Calculated properties

According to r2SCAN with HSE06 band edges, Zr on Ba's site in Ba2Zr7O16 [R-3] (remark: further charges may be stable) has a trap level E$_{t}$ − E$_{v}$ (2+/+) of 4.46 eV and a trap depth E$_{c}$ − E$_{t}$ (2+/+) of 0.96 eV.

At the r2SCAN+rVV10 with HSE06 band edges level, the point defect Sb$_\text{Te}$ in ScSbTe$_{3}$ [Pnma, No. 62] (4c lattice site at (0.29, 0.25, 0.21) in reduced coordinates) shows a trap level E$_{t}$ − E$_{v}$ (0/-) of 0.17 eV and a trap depth E$_{c}$ − E$_{t}$ (0/-) of 0.98 eV.

According to DD-RSH-CAM, P on Al's site in In3AlP4 [P-43m] has a trap level E$_{t}$ − E$_{v}$ (2+/+) of 1.23 eV, a trap depth E$_{c}$ − E$_{t}$ (2+/+) of 0.85 eV, a trap level E$_{t}$ − E$_{v}$ (+/0) of 1.35 eV, a trap depth E$_{c}$ − E$_{t}$ (+/0) of 0.72 eV, a trap level E$_{t}$ − E$_{v}$ (0/-) of 2.04 eV and a trap depth E$_{c}$ − E$_{t}$ (0/-) of 0.03 eV.

According to DD-RSH-CAM, the point defect Ra$_\text{Sr}$ in Ra$_{2}$SrSe$_{3}$ (radium strontium selenide) [P$\bar{3}$m1, No. 164] (remark: further charges may be stable) has a trap level E$_{t}$ − E$_{v}$ (2+/0) of 0.12 eV and a trap depth E$_{c}$ − E$_{t}$ (2+/0) of 3.48 eV.

According to HSE06, the point defect V$_\text{N}$ in BaSi$_{2}$O$_{2}$N$_{2}$ [Pbcn, No. 60] has a trap level E$_{t}$ − E$_{v}$ (3+/2+) of 0.65 eV, a trap depth E$_{c}$ − E$_{t}$ (3+/2+) of 3.78 eV, a trap level E$_{t}$ − E$_{v}$ (2+/+) of 2.26 eV, a trap depth E$_{c}$ − E$_{t}$ (2+/+) of 2.18 eV, a trap level E$_{t}$ − E$_{v}$ (+/0) of 3.26 eV and a trap depth E$_{c}$ − E$_{t}$ (+/0) of 1.18 eV.

According to r2SCAN, Hf on Y's site next to a vacancy of Y in cubic Y2O3 [Ia-3] (remark: the host may rearrange around Hf_Y–v_Y(+2); the host may rearrange around Hf_Y–v_Y(+1)) has a trap level E$_{t}$ − E$_{v}$ (2+/+) of 0.02 eV.

At the r2SCAN level, the C$_\text{Ga}$–Mn$_\text{Ga}$ pair in GaN (gallium nitride) shows a trap level E$_{t}$ − E$_{v}$ (3+/2+) of 0.43 eV, a trap level E$_{t}$ − E$_{v}$ (2+/+) of 0.62 eV and a trap level E$_{t}$ − E$_{v}$ (+/0) of 0.94 eV.

At the HSE06 level, the V$_\text{Zn}$–V$_\text{Zn}$ pair in InGaZnO$_{4}$ (IGZO) [P2/m, No. 10] (ordered arrangement of the alloy atoms) (remark: v_Zn–v_Zn(0) can rearrange into a lower defect; v_Zn–v_Zn can rearrange into a lower defect) shows a trap level E$_{t}$ − E$_{v}$ (0/-) of 1.57 eV and a trap depth E$_{c}$ − E$_{t}$ (0/-) of 1.41 eV.

According to DD-RSH-CAM, the point defect H$_\text{i}$ in ScVO$_{4}$ (scandium vanadate) [Cmcm, No. 63] has a trap level E$_{t}$ − E$_{v}$ (+/0) of 3.24 eV and a trap depth E$_{c}$ − E$_{t}$ (+/0) of 3.02 eV.

At the r2SCAN+rVV10 with HSE06 band edges level, the point defect Rb$_\text{i}$ in ordered Cs$_{0.4}$Rb$_{0.6}$Br [C2/m, No. 12] shows a trap level E$_{t}$ − E$_{v}$ (+/0) of 4.99 eV and a trap depth E$_{c}$ − E$_{t}$ (+/0) of 0.21 eV.

At the HSE06 level, the point defect Pr$_\text{i}$ in PrInO$_{3}$ (praseodymium indate) [Pnma, No. 62] (remark: further charges may be stable; 4f levels left out) shows a trap level E$_{t}$ − E$_{v}$ (2+/+) of 2.94 eV, a trap depth E$_{c}$ − E$_{t}$ (2+/+) of 1.26 eV, a trap level E$_{t}$ − E$_{v}$ (+/0) of 4.19 eV and a trap depth E$_{c}$ − E$_{t}$ (+/0) of 0.01 eV.

According to HSE06, Ca vacancy in Ca4SiN4 [P21/c] (site 4e at 0.35 0.65 0.23) has a trap level E$_{t}$ − E$_{v}$ (-/2-) of 1.04 eV and a trap depth E$_{c}$ − E$_{t}$ (-/2-) of 1.42 eV.

At the HSE06 level, the point defect F$_\text{O}$ in monoclinic zinc tungstate (on the 4g position, fractional coordinates 0.28, 0.39, 0.06) (remark: further charges may be stable) shows a trap level E$_{t}$ − E$_{v}$ (+/0) of 3.83 eV and a trap depth E$_{c}$ − E$_{t}$ (+/0) of 0.56 eV.

According to r2SCAN+rVV10 with HSE06 band edges, the point defect H$_\text{i}$ in chalcopyrite In$_{0.5}$Al$_{0.5}$As [I$\bar{4}$2d, No. 122] has a trap level E$_{t}$ − E$_{v}$ (+/-) of 0.94 eV and a trap depth E$_{c}$ − E$_{t}$ (+/-) of 0.70 eV.

At the DD-RSH-CAM level, the point defect Li$_\text{Cd}$ in Al$_{4}$CdSb$_{4}$S [R3m, No. 160] shows a trap level E$_{t}$ − E$_{v}$ (0/-) of 0.05 eV and a trap depth E$_{c}$ − E$_{t}$ (0/-) of 1.40 eV.

According to r2SCAN with HSE06 band edges, the point defect H$_\text{i}$ in RbNdMo$_{2}$O$_{8}$ (rubidium neodymium molybdenum oxide) [Pbcn, No. 60] (remark: 4f levels left out) has a trap level E$_{t}$ − E$_{v}$ (+/0) of 3.93 eV, a trap depth E$_{c}$ − E$_{t}$ (+/0) of 1.20 eV, a trap level E$_{t}$ − E$_{v}$ (0/-) of 4.48 eV and a trap depth E$_{c}$ − E$_{t}$ (0/-) of 0.65 eV.